Calculated properties

At the r2SCAN meta-GGA level, ScGa<sub>2</sub> (space group P6/mmm, hexagonal) shows a cell volume of 52.47 Å³, a number of formula units Z of 1 and a volume per atom of 17.49 Å³. According to r2SCAN meta-GGA, PaHg<sub>3</sub> (space group Fm-3m, cubic) has a unit cell volume of 380.6 Å³, a number of atoms in the cell of 16 and a volume per atom of 23.79 Å³. According to DFT (PBEsol), BaSr<sub>2</sub>Sc<sub>4</sub>O<sub>9</sub> (space group R-3m, rhombohedral) has a conventional cell volume (hexagonal axes) of 665.0 Å³ and a number of formula units Z of 3. At the CHGNet 0.3.0 (machine-learned potential) level, La<sub>4</sub>PSbAs<sub>2</sub> (space group Cmmm, orthorhombic) shows a cell volume of 477.1 Å³ and a number of formula units Z of 2. According to DFT (PBEsol), LaCuAuGe<sub>2</sub> (space group I-4m2, tetragonal) has a unit cell volume of 190.0 Å³ and a number of formula units Z of 2. According to PW91, Li<sub>2</sub>TaNbO<sub>6</sub> (space group R3, rhombohedral) has a volume of the unit cell (hexagonal axes) of 344.4 Å³ and a number of formula units Z of 3. At the r2SCAN meta-GGA level, Sr<sub>2</sub>GaSi (space group Amm2, orthorhombic) shows a cell volume of 235.4 Å³ and a number of atoms in the cell of 8. At the MACE-MPA-0+D3(BJ) (machine-learned potential) level, MgScIn<sub>5</sub>HfO<sub>12</sub> (space group C2, monoclinic) shows a unit-cell volume of 595.0 Å³ and a number of formula units Z of 2. According to r2SCAN meta-GGA, Y<sub>12</sub>Co<sub>6</sub>Ni (space group Im-3, cubic) has a volume of the unit cell (38 atoms) of 892.6 Å³. According to SevenNet-l3i5 (machine-learned potential), Hf<sub>2</sub>Zr<sub>3</sub>TiN<sub>6</sub> (space group P-62m, hexagonal) has a unit cell volume of 140.0 Å³, a number of atoms in the cell of 12 and a volume per atom of 11.67 Å³. According to r2SCAN meta-GGA, Ba<sub>4</sub>CaF<sub>10</sub> (space group I4/m, tetragonal) has a volume of the conventional unit cell of 552.6 Å³, a number of formula units Z of 2 and a volume per atom of 18.42 Å³. According to AM05, diamond cubic Si (space group Fd-3m) has a unit cell volume (8 atoms) of 161.1 Å³ and a volume per atom of 20.14 Å³.